Computed values

With DD-RSH-CAM, we obtain for Ti2Si3C5 (space group No. 160) a computed electronic band gap of 1.7 eV.

Calculations on Sn2Li2Se3 (space group No. 12) with HSE06 with spin-orbit coupling yield a computed electronic band gap of 0.6 eV.

With evGW@r2SCAN, we obtain for AuCl3 (gold trichloride) (space group No. 14) (+4.5% shear strain between [001] and [010]) a computed electronic band gap of 3.9 eV.

With HSE06, we obtain for Cu2Ba (space group No. 191) a computed electronic band gap of 0.0 eV.

Calculations on Pb3Se2Te (space group No. 11) with GW (G₀W₀@r2SCAN) yield a computed electronic band gap of 1.0 eV.

Calculations on SrGa2S4 (space group Fddd) with r2SCAN0 yield a computed electronic band gap of 4.9 eV. As measured, it has a band gap of 4.4 eV (orthorhombic).

With r2SCAN+rVV10, we obtain for Y3CoTe (space group P21/m) (+4.5% shear strain between [010] and [100]) a computed electronic band gap of 0.0 eV.

With PBEsol+D3(BJ), we obtain for rock-salt magnesia a computed electronic band gap of 4.9 eV. Measurements on MgO (Fm-3m) find a band gap of 8.0 eV (NaCl type).

Calculations on Si2S (space group No. 63) with HSE06+D3 yield a computed electronic band gap of 0.6 eV.

Calculations on HfTi5CrN7 (space group No. 160) with HSE06 yield a computed electronic band gap of 0.0 eV.

With G0W0 with spin-orbit coupling, we obtain for Ga6GeIO13F3 (space group Cm) a computed electronic band gap of 2.4 eV.

Calculations on Sn2Co2Ca (space group No. 139) with HISS+SOC yield a computed electronic band gap of 0.0 eV.

With HSE06, we obtain for FeKF6 (space group No. 148) a computed electronic band gap of 3.4 eV.

Calculations on Cd3STe2 (space group No. 44) (-3% biaxial strain in the (001) plane, other dimensions held) with DD-RSH-CAM yield a computed electronic band gap of 1.8 eV.

Calculations on thiospinel Hf2CuS4 with HSE06 yield a computed electronic band gap of 0.0 eV.

With r2SCAN+rVV10, we obtain for Ga7AlS8 (space group P3m1) (-0.5% uniaxial strain along [11-20]) a computed electronic band gap of 1.7 eV.

With SG4, we obtain for ZnHg3STe3 (space group No. 160) a computed electronic band gap of 0.0 eV.

With HSE06, we obtain for the (110) surface of Mg2Ga2Al3 (space group C2/m) (11.2 Å film) a computed electronic band gap of 0.0 eV.

Calculations on YCu2GeAs (space group I4mm) with SG4 yield a computed electronic band gap of 0.0 eV.

With PBEsol, we obtain for Ga3In3Y2N8 (space group No. 156) a computed electronic band gap of 0.6 eV.

Calculations on a (110)-oriented Pd3Ta2 surface (space group No. 139) (6.0 Å film) with HSEsol yield a computed electronic band gap of 0.0 eV.

Calculations on Rb2LiAuH6 (space group I4/mmm) with LDA yield a computed electronic band gap of 2.1 eV.

Calculations on ZnAuSrBa (space group No. 160) with HSE06 yield a computed electronic band gap of 0.0 eV.

Calculations on C15H7Cl2N4O2 (space group P21/c) (at 2 GPa) with HSE06+D3(BJ) (remark: doubtful: the cell isn't fully relaxed) yield a computed electronic band gap of 0.7 eV.